First-principles data

According to r²SCAN+U, HfV4O6 (Pnma) has a unit cell volume (44 atoms) of 483.6 Å³.
At the DFT-r2SCAN level, GaAlB2N4 (Cm) shows a unit cell volume of 130.9 Å³ and a number of atoms in the cell of 16.
At the DFT-PBEsol level, copper indium diselenide (CuInSe2) (R-3m) shows a unit cell volume (hexagonal axes, 12 atoms) of 235.5 Å³.
At the r²SCAN+rVV10 level, Sr6TiSi5O18 (C2) shows a unit cell volume of 901.8 Å³ and a number of atoms in the cell of 60.
At the DFT-PBEsol level, wurtzite aluminum antimonide shows a unit cell volume of 116.4 Å³ and a number of formula units Z of 2.
At the DFT-PBEsol level, Cd2SeTe (R-3m) shows a unit cell volume (hexagonal axes) of 296.8 Å³ and a number of atoms in the cell of 12.
According to WC, LaTi2Ir2 (I4/mmm) has a unit cell volume of 196.1 Å³ and a number of formula units Z of 2.
At the DFT-r2SCAN level, Ba4BiFe5O13 (P63mc) shows a unit cell volume of 694.1 Å³ and a number of formula units Z of 2.
According to DFT-PBEsol, Li2RuZnC6N6 (Fm-3m) has a unit cell volume (Z = 4) of 1166 Å³.
At the DFT-r2SCAN level, TiAl2 (Cmcm) shows a unit cell volume of 191.6 Å³, a number of atoms in the cell of 12 and a volume per atom of 15.96 Å³.
According to r²SCAN+rVV10, RaAuBi (P63/mmc) has a unit cell volume of 410.6 Å³, a number of formula units Z of 4 and a volume per atom of 34.22 Å³.
At the DFT-r2SCAN level, Rb2RuClBr5 (I4mm) shows a unit cell volume (Z = 2) of 570.6 Å³ and a volume per atom of 31.70 Å³.
At the DFT-PBEsol level, Sc2Sb2SeS (P4mm) shows a unit cell volume of 130.4 Å³, a number of atoms in the cell of 6 and a volume per atom of 21.74 Å³.
At the DFT-PBE level, MoFe2Al (Fm-3m) (remark: not the ground state) shows a unit cell volume of 200.6 Å³ and a number of formula units Z of 4.
At the MACE-MPA-0 (machine-learned potential) level, Rb2Ag2HfSe4 (C222) shows a unit cell volume of 569.3 Å³ and a number of formula units Z of 2.
According to DFT-PBE, AlGa7P7Sb (Cm) has a unit cell volume of 700.1 Å³ and a number of formula units Z of 2.
According to DFT-PBEsol, ordered chalcopyrite zinc tin phosphide has a unit cell volume of 356.6 Å³ and a number of atoms in the cell of 16.
According to DFT-PBEsol, Hf4BO3 (Pm-3m) has a unit cell volume (Z = 1) of 94.87 Å³.
According to PET-OMat-S (machine-learned potential), Ba3SrI4Br4 (Pm) has a unit cell volume of 453.6 Å³, a number of formula units Z of 1 and a volume per atom of 37.80 Å³.
At the DFT-r2SCAN level, wurtz-stannite Li2CdGeS4 shows a unit cell volume of 341.3 Å³ and a number of atoms in the cell of 16.
According to r²SCAN+rVV10, Cu16Cd7CrSn8Te16S16 (Fmm2) has a unit cell volume of 6374 Å³ and a number of formula units Z of 4.
At the DFT-r2SCAN level, Li8Bi2O7 (Cm) shows a unit cell volume (Z = 2) of 405.3 Å³.
At the DFT-PBE level, rocksalt titanium monocarbide shows a unit cell volume (8 atoms) of 81.67 Å³ and a volume per atom of 10.21 Å³.
According to AM05, TaNbInC (P-3m1) has a unit cell volume (Z = 2) of 122.6 Å³ and a volume per atom of 15.33 Å³.
According to DFT-r2SCAN, Li2AgSn (F-43m) has a unit cell volume of 280.1 Å³ and a number of formula units Z of 4.
According to r²SCAN+D4+SOC, AgSbSe (C2/m) has a unit cell volume of 304.5 Å³ and a number of atoms in the cell of 12.
At the vdW-DF-cx level, In4B2P3Sb2As (Cm) shows a unit cell volume (24 atoms) of 522.1 Å³.
According to DFT-r2SCAN, BaPd5P3 (Cmcm) has a unit cell volume (Z = 4) of 629.6 Å³.
According to DFT-r2SCAN, RbLi2YF6 (P21) has a unit cell volume (Z = 2) of 253.2 Å³ and a volume per atom of 12.66 Å³.
At the DFT-PBEsol level, HfSi5C5Sn (P3m1) shows a unit cell volume of 154.7 Å³, a number of formula units Z of 1 and a volume per atom of 12.89 Å³.
According to r²SCAN+rVV10, MgCd3Te4 (Amm2) has a unit cell volume of 548.5 Å³ and a number of atoms in the cell of 16.
At the DFT-r2SCAN level, GaCr4Se8 (F-43m) shows a unit cell volume (52 atoms) of 1129 Å³ and a volume per atom of 21.71 Å³.